Calculated properties

When Sb2XeF14 (P-1) is calculated with r2SCAN+rVV10, the effective mass of holes in a direction inclined at 12° to [011] is 27 mₑ and the effective mass of holes in a direction inclined at 18° to [011̄] is 39 mₑ. When Nb2 Si1 Te4 (P2₁/c, no. 14) is calculated with r2SCAN+rVV10, the hole effective mass along b is 0.56 mₑ, the m_h at 14° to [100] is 1.1 mₑ and the hole effective mass at 14° from the normal to the ab plane is 1.5 mₑ. We ran r2SCAN+rVV10 on Bi2 Br1 Cl1 S2 (Pmm2, no. 25) and found that its m_h* along a is 0.57 mₑ, its m_h* along c is 1.1 mₑ and its hole effective mass along b is 1.9 mₑ. When Cl2 Cs2 I4 Pu1 (C2/m, no. 12) is calculated with r2SCAN+rVV10, the hole effective mass along b is 0.68 mₑ, the m_h* along a is 7.7 mₑ and the out-of-plane hole effective mass (⊥ ab) is 16 mₑ. When Cs2 I4 Na1 Tl1 (P2/m, no. 10) is calculated with r2SCAN+rVV10, the m_h at 2° to [100] is 1.0 mₑ, the hole effective mass along b is 2.4 mₑ and the hole effective mass at 2° from the normal to the ab plane is 3.1 mₑ. We ran r2SCAN+rVV10 on As2 S2 Se1 (R3̄m, no. 166) and found that its effective mass of holes in the a–b plane is 0.59 mₑ and its m_h* along c is 0.52 mₑ. We ran r²SCAN on CuSO4 (P-42c) and found that its effective mass of holes in the a–b plane is 4.7 mₑ and its m_h* along c is 4.8 mₑ. When dibismuth trisulfate (Bi₂(SO₄)₃) (R3̄, no. 148) is calculated with r²SCAN, the effective mass of holes in the a–b plane is 9.2 mₑ and the m_h* along c is 25 mₑ. When Al6 Ca1 Mg2 O12 (P6̄, no. 174) is calculated with r²SCAN, the effective mass of holes in the a–b plane is 9.5 mₑ and the m_h* along c is 4.8 mₑ. We ran r²SCAN on Al1 Ba2 S6 Ta1 (R3̄m, no. 166) and found that its effective mass of holes in the a–b plane is 0.56 mₑ and its m_h* along c is 1.2 mₑ. When niobium dioxide fluoride (NbO₂F) (Imma, no. 74) is calculated with r²SCAN, the m_h* along a is 4.5 mₑ, the hole effective mass along b is 10 mₑ and the m_h* along c is 11 mₑ. We ran r²SCAN on As1 Br1 F3 Rb1 (P1̄, no. 2) and found that its hole mass m_h at 20° off the b-axis is 3.9 mₑ, its m_h at 6° to [100] is 10 mₑ and its hole effective mass at 5° from the normal to the ab plane is 48 mₑ.